Computed values

Within r2SCAN + SOC, Sc2Rh5GeB2 (P4/mbm) (remark: The undoped crystal's own electrons and holes change the coefficient by 10 μV/K or more up to 10²¹ per cm³ at 300 K, up to 10²¹ at 600 K and up to 10²¹ at 900 K, and the second set's often at heavier doping and lower temperature too. Those values, of which some even have their sign reversed, hang on the overlap, and on giving electrons and holes the same relaxation time. r2SCAN can close a real gap. HSE06 gives these bands no gap) is found to have an intrinsic conductivity normalised by the relaxation time τ at 300 K of 170 ×10¹⁸ per Ω m s, an intrinsic conductivity normalised by the relaxation time τ at 600 K of 170 ×10¹⁸ per Ω m s and an intrinsic conductivity normalised by the relaxation time τ at 900 K of 170 ×10¹⁸ per Ω m s.
Within r²SCAN, Ir₃Y₂Si (R-3m, #166) is found to have an enthalpy of formation of -1.01 eV per atom.
Within HSE06, C15H9BrCl2O (P-1) is found to have a computed minimum direct band gap of 2.89 eV and a computed energy gap including spin-orbit interaction of 2.88 eV.
Within PET-OMat-S (machine-learned potential), Pt₃Co₂IrMo₂ (Pmm2, #25) is found to have an enthalpy of formation of -0.17 eV per atom.
Within r2SCAN+rVV10 with HSE06 band edges, Pbca ZnSb(010) on Im-3 IrAs3(110) is found to have a valence band offset E_v(ZnSb) − E_v(IrAs₃) of -0.604 eV and a conduction band offset E_c(ZnSb) − E_c(IrAs₃) of -0.668 eV.
ordered Cd₀.₅Zn₁.₅AuAg₃ (C2/m, #12) was studied in PBEsol, where its enthalpy of formation equals -0.08 eV per atom.
Al₆PdSc₂ (P-3m1, #164) was studied in PET-MAD-S 1.6 (machine-learned potential) (remark: without LO-TO splitting), where its maximum zone-center phonon frequency (no LO-TO splitting) equals 373 cm-1.
CrVF5 (C2/c) was studied in r2SCAN+U shifted to the HSE06 gap, where its RI (long-wavelength limit) equals 1.59, its high-frequency dielectric constant ε_∞ equals 2.54, its refractive index n (λ = 589 nm) equals 1.68, its Δn(λ → ∞) equals 0.141, its Δn at 589 nm equals 0.243 and its direct absorption onset at α = 1 μm⁻¹ equals 2.28 eV.